Calculations on Na vacancy in NaAlSiO4 (space group Pca21) (site 4a at 0.02 0.05 0) with r2SCAN with HSE06 band edges (remark: further charges may be stable) yield a zero phonon line (electron capture at charge 0) of 4.57 eV, a relaxation energy (electron capture at charge 0) of 1.43 eV, a mean phonon energy (electron capture at charge 0) of 85 meV, a lower bound on the Huang Rhys factor (electron capture at charge 0) of 16.8, a classical barrier to nonradiative capture (electron capture at charge 0) of 1.73 eV and an emission peak if radiative (electron capture at charge 0) of 3.15 eV.

With r2SCAN+U, we obtain for Ni4Cu3YO12 (space group Im-3) a states at the Fermi level of 0.17 per eV per atom.

With r2SCAN+rVV10, we obtain for tetragonal WSi2(101)/orthorhombic SiS2(110), lattice match 3 a shortest distance across of 2.87 Å and an interface dipole of 0.425 eV.

With MACE-MPA-0 (machine-learned potential), we obtain for BaPbCa2SbBiS (space group I4mm) a highest zone-centre vibration of the computed cell of 321.2 cm⁻¹.